First-principles data

1. Ta2Fe5SiB2 (P4/mbm), 57Fe Mössbauer spectrum: DFT (r2SCAN) mean isomer shift against α-iron -0.02 mm/s